DFT results

1. cubic In$_2$IrPd (space group Fm-3m): DFT (r2SCAN) net moment per formula unit 0.00 μB
2. tetragonal Al$_4$Fe$_8$U (space group I4/mmm): DFT (r2SCAN) net moment per formula unit 15.82 μB
3. orthorhombic AcLuS$_3$ (space group Cmcm): r2SCAN+rVV10 net moment per formula unit 0.00 μB
4. orthorhombic GaNbSi (space group Fdd2): DFT (r2SCAN) net moment per formula unit 0.00 μB
5. tetragonal GeMgSr (space group P4/nmm): DFT (r2SCAN) net moment per formula unit 0.00 μB
6. rhombohedral Bi$_3$GaO$_6$ (space group R3): r2SCAN+rVV10 net moment per formula unit 0.00 μB
7. MnPd2In (space group Fm-3m): rVV10 net moment per formula unit 4.22 μB
8. Ti7Ga4B8 (space group P-6m2): DFT (r2SCAN) net moment per formula unit 0.00 μB
9. B1 terbium monotelluride: r2SCAN+rVV10 (remark: 4f moments left out) net moment per formula unit 0.00 μB
10. tetragonal IrNi$_2$Rh (space group I-4m2): DFT (r2SCAN) net moment per formula unit 0.00 μB
11. GaAlSb2Se6 (space group Pmn21): r2SCAN+D3 net moment per formula unit 0.00 μB
12. triclinic Cl$_5$NRb$_3$Re (space group P1): rev-vdW-DF2 net moment per formula unit 0.00 μB
13. Pt3Ni2 (space group C2/m): LDA+SOC net moment per formula unit 1.14 μB
14. triclinic Li$_5$O$_8$Rh$_3$ (space group P-1): DFT (r2SCAN) net moment per formula unit 2.00 μB
15. triclinic O$_5$RuV$_2$ (space group P-1): hybrid DFT (HSE06) net moment per formula unit 2.0 μB
16. cubic NiO$_7$W$_2$ (space group Pa-3): r2SCAN+U+rVV10 net moment per formula unit 0.00 μB
17. cubic GeLi$_2$Zn (space group F-43m): hybrid DFT (HSE06) net moment per formula unit 0.00 μB
18. tetragonal CoNbY (space group I4/mmm): DFT (r2SCAN) net moment per formula unit 0.00 μB
19. rhombohedral Au$_2$Ir$_2$Ni (space group R-3m): r2SCAN+rVV10 (remark: another spin order may be lower) net moment per formula unit 0.75 μB
20. monoclinic BaGaMnPd (space group Cm): HSE12s (remark: another spin order may be lower) net moment per formula unit 4.32 μB
21. orthorhombic MoS$_8$TaVZr (space group Pmm2): HSE12s (remark: another spin order may be lower) net moment per formula unit 1.22 μB
22. rhombohedral O$_{16}$Sr$_2$Zr$_7$ (space group R-3): r2SCAN+rVV10 net moment per formula unit 0.00 μB
23. AlBi2Se4Br (space group C2/m): r2SCAN+rVV10 net moment per formula unit 0.00 μB
24. hexagonal Cr$_2$SbTe (space group P-6m2): DFT (LDA) (remark: another spin order may be lower) net moment per formula unit 5.66 μB
25. orthorhombic AlF$_6$LiZn (space group Cmmm): DFT (r2SCAN) net moment per formula unit 0.00 μB
26. trigonal Ba$_3$CaO$_9$Pu$_2$ (space group P-3m1): DFT (r2SCAN) net moment per formula unit 0.00 μB
27. cubic Fe$_2$W (space group Fd-3m): r2SCAN+rVV10 net moment per formula unit 4.92 μB
28. tetragonal titanium mononitride (space group I4/mmm): PBE+D3(BJ) net moment per formula unit 0.18 μB
29. tetragonal As$_2$Ni$_3$P$_2$Pr$_2$ (space group P-4m2): DFT (r2SCAN) (remark: 4f moments left out) net moment per formula unit 0.00 μB
30. cubic AlCo$_2$ (space group Fd-3m): DFT (r2SCAN) (remark: another spin order may be lower) net moment per formula unit 3.29 μB
31. alpha-iron sesquioxide: DFT (r2SCAN) (remark: other calculations of this phase find no net moment) net moment per formula unit 10.0 μB
32. Ag2SbSe3 (space group Pnma): r2SCAN+rVV10 net moment per formula unit 0.00 μB